{"compound": "Sc3ZrC2Te2", "space_group": "P3m1, no. 156", "method": "r2SCAN meta-GGA", "states at the Fermi level per eV per atom of its element (Sc 3d)": 0.66, "states at the Fermi level per eV per atom of its element (Zr 4d)": 0.98, "states at the Fermi level per eV per atom of its element (C 2p)": 0.088, "states at the Fermi level per eV per atom of its element (Te 5s)": 0.005, "states at the Fermi level per eV per atom of its element (Te 5p)": 0.19}
{"compound": "Th3Bi2As", "space_group": "P-3m1, no. 164", "method": "r2SCAN+rVV10", "density [g/cm³]": 10.51, "energy above competing phases [meV/atom]": 24, "cohesive energy [eV/atom]": 5.56, "states at Fermi level [per eV per atom]": 0.83}
{"compound": "Ga2Se5", "space_group": "I4/m, no. 87", "method": "r2SCAN+rVV10", "elastic constant (C11) [GPa]": 64.4, "elastic constant (C12) [GPa]": -3.0, "elastic constant (C13) [GPa]": 15.4, "elastic constant (C33) [GPa]": 103, "elastic constant (C44) [GPa]": 23.2, "elastic constant (C66) [GPa]": 24.3}
{"compound": "Ce3Ag4Ge4", "space_group": "Immm, no. 71", "method": "r2SCAN meta-GGA", "magnetic moment [μB/atom]": 0.00}
{"compound": "SrHSBr", "space_group": "P63mc", "method": "DFT (PBEsol)", "remark": "doubtful: it relaxed to a cell whose proportions differ from the given one's by over 8%", "formation energy [eV/atom]": -1.45}
{"compound": "Ca2MgSi2O7", "space_group": "P-421m", "method": "r2SCAN meta-GGA", "remark": "signs depend on the cell's orientation", "ions' part of the Pockels coefficient (r41) [pm/V]": 0.09, "ions' part of the Pockels coefficient (r63) [pm/V]": 0.06}
{"compound": "NiAs-type CuSn", "space_group": "P63/mmc, no. 194", "method": "r2SCAN meta-GGA", "electron phonon coupling lambda": 0.35, "three lowest branches share of lambda [%]": 46, "superconducting temperature [K]": 0.00, "superconducting temperature anisotropic [K]": 0.10, "Sommerfeld coefficient with phonon enhancement [mJ/(K² mol of formula units)]": 2.0, "states of both spins at Fermi level [per eV per atom]": 0.31, "measured": "CuSn (amorphous, metallic glass): superconducting temperature = 3 K"}
{"compound": "Ca3VN3", "space_group": "Cmcm, no. 63", "system": "Ti substitutional on vanadium, 1 out of 4", "method": "DFT (PBEsol)", "calculated gap between filled and empty levels [eV]": 0.000}
{"compound": "CaY2PtO6", "space_group": "P21/c", "method": "r2SCAN meta-GGA", "shear modulus [GPa]": 58.1, "Young's modulus [GPa]": 154, "Poisson ratio": 0.33, "density [g/cm³]": 6.68, "hydrostatic bulk modulus [GPa]": 146, "universal anisotropy index": 0.70}
{"compound": "CdOsBr6", "space_group": "R-3, no. 148", "method": "r2SCAN meta-GGA", "reflectance at 589 nm [%]": 17.51, "refractive index at 589 nm": 2.349, "extinction coefficient at 589 nm": 0.418, "refractive index at 193 nm": 1.652, "extinction coefficient at 193 nm": 0.887}
{"compound": "La6WO12", "space_group": "R-3, no. 148", "system": "electron carriers", "method": "r2SCAN + spin-orbit coupling", "remark": "The electrons are so heavy that they may hop rather than move in bands, which the calculation assumes", "Seebeck coefficient at 900 K (doping 1e+18 per cm³) [μV/K]": -785, "Seebeck coefficient at 900 K (doping 1e+19 per cm³) [μV/K]": -586, "Seebeck coefficient at 900 K (doping 1e+20 per cm³) [μV/K]": -387, "Seebeck coefficient at 900 K (doping 1e+21 per cm³) [μV/K]": -182}
{"compound": "Pm-3m TmTl(100) on P212121 As2O5(100)", "method": "r2SCAN+rVV10 with HSE06 band edges", "remark": "this method failed a lab check: a barrier's change between two metals on one substrate; 4f levels left out", "electron barrier [eV]": 0.0200, "hole barrier [eV]": 3.77}
{"compound": "K4FeP2S8", "space_group": "P-1", "method": "r2SCAN+rVV10", "band centre from the valence band top (filled shells, S 3p) [eV]": -2.96}
{"compound": "LiMnF4·H2O", "space_group": "Pnma, no. 62", "method": "r2SCAN+U", "remark": "without LO-TO splitting", "highest zone-center phonon [cm-1]": 3749}
{"compound": "AgZnAl2", "space_group": "R-3m", "method": "r2SCAN meta-GGA", "superconducting temperature at other mu star (0.10) [K]": 0.63, "superconducting temperature at other mu star (0.16) [K]": 0.00}
{"compound": "K2PuAs2O6", "space_group": "C2/m, no. 12", "method": "r2SCAN meta-GGA", "energy above hull [meV/atom]": 59, "cohesive energy [eV/atom]": 4.65, "density [g/cm³]": 4.48, "formation energy with spin-orbit coupling [eV/atom]": -2.139}
{"compound": "K2AgAuS2", "space_group": "C2/m, no. 12", "method": "r2SCANh, of the electrons alone, at long wavelengths", "birefringence": 0.539, "refractive index": 1.854}
{"compound": "Al2GeTe", "space_group": "I-42d", "system": "at 600 K", "method": "r2SCAN+rVV10", "lattice thermal conductivity [W/(m K)]": 10, "isotopically pure lattice thermal conductivity [W/(m K)]": 11, "lattice thermal conductivity in 100 nm grains [W/(m K)]": 4.8, "lattice thermal diffusivity [mm²/s]": 6.9, "isochoric heat capacity [MJ/(m³ K)]": 1.52, "heat capacity weighted anharmonic linewidth percent of frequency": 1.8}
{"compound": "lawsonite (CaAl2Si2O7(OH)2·H2O)", "space_group": "Cmcm, no. 63", "method": "r2SCAN shifted to the HSE06 gap", "refractive index at long wavelengths": 1.64, "electronic permittivity": 2.69, "refractive index at 589 nm": 1.65, "birefringence at long wavelengths": 0.017, "birefringence at 589 nm": 0.017, "Abbe number": 83, "measured": "size of the birefringence = 0.02 (lawsonite, at 589 nm, gamma minus alpha)"}
{"compound": "Ce6PuO12", "space_group": "R-3, no. 148", "method": "r2SCAN+U", "formation energy [eV/atom]": -3.79}
{"compound": "C14H11N3S", "space_group": "C2, no. 5", "method": "r2SCAN+rVV10 shifted to the HSE06 gap", "refractive index at long wavelengths": 1.90, "electronic permittivity": 3.61, "refractive index at 589 nm": 1.98, "birefringence at long wavelengths": 0.094, "birefringence at 589 nm": 0.103, "Abbe number": 14}
{"compound": "KNa2Sb", "space_group": "Fm-3m", "system": "+1.6% biaxial strain in the (001) plane", "method": "GW (G0W0 from PBE)", "calculated smallest direct gap [eV]": 1.452, "measured": "KNa2Sb (cubic, AlCu2Mn type, Fm-3m): band gap = 1.0 eV (p-type)"}
{"compound": "RbGdTi2O6", "space_group": "Cmc21, no. 36", "method": "HSE06, of the electrons alone, at long wavelengths", "refractive index": 2.089, "birefringence": 0.125}
{"compound": "SrAuSnPb", "space_group": "Amm2, no. 38", "system": "SL with (m, n) = (1, 1)", "method": "N12", "remark": "doubtful: it relaxed to a cell whose proportions differ from the given one's by over 8%", "density of states within about 0.4 eV of the Fermi level [states/eV per atom]": 0.421}